DFT results

orthorhombic Cs2SrMgSb2 (Ibam), 121Sb Mössbauer spectroscopy by r2SCAN+rVV10 -> Sb IS vs. InSb 1.16 mm/s, Sb quadrupole coupling constant 4.62 mm/s, V_zz at the Sb nucleus -10.5 ×10²¹ V/m², EFG asymmetry parameter η at the Sb site 0.71
trigonal CsRbCd2Sb2 (P-3m1), 121Sb Mössbauer spectroscopy by r2SCAN+rVV10 -> Sb IS vs. InSb 0.89 mm/s, Sb quadrupole coupling constant 8.05 mm/s, V_zz at the Sb nucleus -18.4 ×10²¹ V/m², EFG asymmetry parameter η at the Sb site 0.00
trigonal NiSbAsO6 (P-31c), 121Sb Mössbauer spectroscopy by r2SCAN meta-GGA -> Sb IS vs. InSb 7.91 mm/s, Sb quadrupole coupling constant -3.21 mm/s, V_zz at the Sb nucleus 7.32 ×10²¹ V/m², EFG asymmetry parameter η at the Sb site 0.00
orthorhombic La4SbAs2 (Cmcm), 121Sb Mössbauer spectroscopy by r2SCAN+rVV10 -> Sb IS vs. InSb 1.14 mm/s, EFG asymmetry parameter η at the Sb site 0.96
orthorhombic Mg2Pd5Sb (Pbam), 121Sb Mössbauer spectroscopy by r2SCAN meta-GGA -> Sb IS vs. InSb 2.18 mm/s, Sb quadrupole coupling constant -2.34 mm/s, V_zz at the Sb nucleus 5.33 ×10²¹ V/m², EFG asymmetry parameter η at the Sb site 0.02
AlSb (P42/mnm), 121Sb Mössbauer spectrum by r2SCAN+rVV10 -> Sb IS vs. InSb 1.38 mm/s, Sb quadrupole coupling constant -0.40 mm/s, V_zz at the Sb nucleus 0.91 ×10²¹ V/m², EFG asymmetry parameter η at the Sb site 0.10
monoclinic MnNi4Sb (C2/m), 121Sb Mössbauer spectroscopy by r2SCAN meta-GGA -> Sb IS vs. InSb 2.99 mm/s, Sb quadrupole coupling constant 2.02 mm/s, V_zz at the Sb nucleus -4.61 ×10²¹ V/m², EFG asymmetry parameter η at the Sb site 0.71
tetragonal Ca5Au2Sb (I4/mcm), 121Sb Mössbauer spectroscopy by r2SCAN meta-GGA -> Sb IS vs. InSb 1.14 mm/s, Sb quadrupole coupling constant -0.29 mm/s, V_zz at the Sb nucleus 0.66 ×10²¹ V/m², EFG asymmetry parameter η at the Sb site 0.00
Cu6Au5Sb (Immm), 121Sb Mössbauer spectrum by r2SCAN meta-GGA -> Sb IS vs. InSb -0.67 mm/s, Sb quadrupole coupling constant 2.93 mm/s, V_zz at the Sb nucleus -6.68 ×10²¹ V/m², EFG asymmetry parameter η at the Sb site 0.60
orthorhombic La2InSbO7 (Imma), 121Sb Mössbauer spectroscopy by r2SCAN meta-GGA -> Sb IS vs. InSb 7.79 mm/s, Sb quadrupole coupling constant -5.32 mm/s, V_zz at the Sb nucleus 12.1 ×10²¹ V/m², EFG asymmetry parameter η at the Sb site 0.28
tetragonal MgPd7Sb2As2 (I4/mmm), 121Sb Mössbauer spectroscopy by r2SCAN meta-GGA -> Sb IS vs. InSb -1.62 mm/s, Sb quadrupole coupling constant 3.37 mm/s, V_zz at the Sb nucleus -7.68 ×10²¹ V/m², EFG asymmetry parameter η at the Sb site 0.00
tetragonal Ba2NiSbN (P4/mmm), 121Sb Mössbauer spectroscopy by r2SCAN+rVV10 -> Sb IS vs. InSb 0.15 mm/s, Sb quadrupole coupling constant -17.10 mm/s, V_zz at the Sb nucleus 39.0 ×10²¹ V/m², EFG asymmetry parameter η at the Sb site 0.00